{"compound": "monoclinic ZnN6", "space_group": "C2, no. 5", "system": "+2% uniaxial deformation along [100]", "method": "r²SCAN", "strain energy per atom [meV per atom]": 0.323, "uniaxial stress (tension positive) [GPa]": 0.378}
{"compound": "K3SbO3", "space_group": "P213", "system": "at 300 K", "method": "r²SCAN", "cubic anharmonic force as a percentage of the harmonic force at classical thermal displacements": 24, "four-phonon share of heat-carrying phonon scattering in per cent": 22, "percent of lattice heat conduction due to interband phonon tunneling": 37}